LuMg3 (space group Fm-3m, cubic) | r²SCAN | volume of the unit cell 378.2 Å³ | number of atoms in the cell 16
Fe7O8 (space group R-3m, rhombohedral) | GGA-PBEsol | unit cell volume (hexagonal axes) 442.7 Å³ | number of atoms in the cell 45
InNi2O6Sb (space group R3, rhombohedral) | r²SCAN | volume of the conventional unit cell (hexagonal axes) 330.9 Å³ | number of atoms in the cell 30
Bi4Ni3Th3 (space group I-43d, cubic) | r²SCAN | volume of the unit cell 940.8 Å³ | number of atoms in the cell 40 | volume per atom 23.52 Å³
AgNaTe (space group P63/mmc, hexagonal) | GGA-PBEsol | unit cell volume 153.2 Å³ | number of atoms in the cell 6
Al4CN2Se (space group I-42m, tetragonal) | mBEEF | unit cell volume 208.3 Å³ | number of formula units Z 2
TlCu(CO3)(OH) (space group P63/m, hexagonal) | r²SCAN+rVV10 | conventional cell volume 609.6 Å³ | number of formula units Z 6
BaO6SrZr2 (space group Imm2, orthorhombic) | rigid-ion Morse (force field) | cell volume 290.5 Å³ | number of formula units Z 2 | volume per atom 14.53 Å³
Li2O4PtRb2 (space group C2/m, monoclinic) | SevenNet-0 (machine-learned potential) | volume of the unit cell (18 atoms) 245.3 Å³
NPbTlZr2 (space group P3m1, trigonal) | r²SCAN | unit cell volume (5 atoms) 106.8 Å³
FLi3Te (space group Pm-3m, cubic) | r²SCAN | cell volume (Z = 1) 73.90 Å³ | volume per atom 14.78 Å³
KPtF6 (space group R-3) | r²SCAN | volume of the conventional unit cell (hexagonal axes, 24 atoms) 338.8 Å³
CuP3Si2 (space group Cm, monoclinic) | r²SCANh | unit cell volume (Z = 2) 213.8 Å³ | volume per atom 17.81 Å³
BaLa2P (space group R-3m, rhombohedral) | r²SCAN+rVV10 | unit cell volume (hexagonal axes, Z = 3) 482.3 Å³
Mo2S3 (space group P21/m, monoclinic) | r²SCAN+rVV10 | unit cell volume (10 atoms) 164.7 Å³
NbMoSi4C6 (space group P3m1) | r²SCAN | unit-cell volume 136.9 Å³ | number of formula units Z 1
Au4CuGa2Sr (space group R-3m, rhombohedral) | GGA-PBEsol | cell volume (hexagonal axes) 457.7 Å³ | number of atoms in the cell 24
Ge3Ta4 (space group R3m, rhombohedral) | PET-OMAD-S (machine-learned potential) | unit cell volume (hexagonal axes) 352.4 Å³ | number of atoms in the cell 21
C4H5O2N3 (space group P21, monoclinic) | r²SCAN+rVV10 | unit cell volume 236.9 Å³ | number of atoms in the cell 28
BaMo2O12P2 (space group P21/c, monoclinic) | r²SCAN | unit cell volume (34 atoms) 459.0 Å³
Ba2CdHgSe4 (space group Pmn21, orthorhombic) | GGA-PBEsol | unit-cell volume 475.3 Å³ | number of atoms in the cell 16
Ga4N3Sb (space group P-43m, cubic) | PET-OMAD-S (machine-learned potential) | volume of the unit cell (8 atoms) 119.7 Å³ | volume per atom 14.96 Å³
FeMn2O6Ta (space group R3, rhombohedral) | r²SCAN | unit cell volume (hexagonal axes, 30 atoms) 333.6 Å³
PPdSr (space group I41md, tetragonal) | HSE12 | conventional cell volume (12 atoms) 258.5 Å³
GeMg2SiSr2 (space group Pmma, orthorhombic) | PET-OMAD-S (machine-learned potential) | cell volume 303.4 Å³ | number of formula units Z 2 | volume per atom 25.28 Å³
AlInSe3 (space group P63/mmc, hexagonal) | GGA-PBEsol | conventional cell volume (10 atoms) 240.7 Å³ | volume per atom 24.07 Å³
Li2O (space group P42/mnm, tetragonal) | PET-OMAD-S (machine-learned potential) | volume of the conventional unit cell 56.03 Å³ | number of atoms in the cell 6
Ag2KPS4 (space group I-42m, tetragonal) | r²SCANh | unit cell volume 362.9 Å³ | number of atoms in the cell 16
In3La2Zn (space group Fmmm, orthorhombic) | r²SCAN | volume of the conventional unit cell 1309 Å³ | number of atoms in the cell 48
Nb2O6V (space group C2/m, monoclinic) | HSE06 | unit cell volume (18 atoms) 225.0 Å³
CsRbTe (space group F-43m, cubic) | LDA | cell volume V (12 atoms) 604.0 Å³ | volume per atom 50.33 Å³
O5Ti3 (space group C2/m, monoclinic) | r²SCAN+rVV10 | unit-cell volume 168.8 Å³ | number of formula units Z 2